DFT results

TiCu3AgAl (space group Amm2); LAK; density of states within about 0.4 eV of the Fermi level 0.321 states/eV per atom
In5AlN3Sb3 (space group P3m1); HSE06 hybrid DFT; density of states within about 0.4 eV of the Fermi level 0.233 states/eV per atom
Ni4TiHf2Ge4 (space group Immm), neutral V_Hf, 33-atom cell; DFT-LDA; density of states within about 0.4 eV of the Fermi level 0.566 states/eV per atom
Ti2Nb3CN4 (space group P-6m2), neutral N vacancy (next to 3 Nb and 3 Ti), 40-atom cell; SG4; density of states within about 0.4 eV of the Fermi level 0.473 states/eV per atom
potassium trifluorocuprate(II) (KCuF3) (space group Pm-3m), Cl_F, 4.17% Cl; GGA-PBEsol; density of states within about 0.4 eV of the Fermi level 0.328 states/eV per atom
MoLa2MgO6 (space group R-3), Sc_La, 1 in 6; GGA-PBEsol; density of states within about 0.4 eV of the Fermi level 0.342 states/eV per atom; spin polarisation near the Fermi level 90.03 %; net spin moment of the cell 6 μB; largest spin moment on one atom 1.124 μB
WUN4 (space group P4/mmm); TM; density of states within about 0.4 eV of the Fermi level 0.403 states/eV per atom; energy of mixing from UN2 and WN2 in the Fm-3m structure 70.06 meV/atom
AlAg5 (space group Pmmn), Ge_Al, 1 in 4; MS-B86bl; density of states within about 0.4 eV of the Fermi level 0.293 states/eV per atom
Bi2Pd4Sr3Sb2 (space group P-3m1), Pb_Bi, 1 in 8; r2SCAN meta-GGA; density of states within about 0.4 eV of the Fermi level 0.325 states/eV per atom
PbIr (space group Cmcm); r²SCAN+SOC; density of states within about 0.4 eV of the Fermi level 0.606 states/eV per atom
CuPd6Pt (space group P4/mmm), Ag_Cu, 1 in 4; HISS (remark: doubtful: the cells may be in different spin or electronic states, so their differences needn't come from the stated change); density of states within about 0.4 eV of the Fermi level 0.913 states/eV per atom
Zn2Au2Ba3P4 (space group P-3m1); r2SCAN meta-GGA; density of states within about 0.4 eV of the Fermi level 0.146 states/eV per atom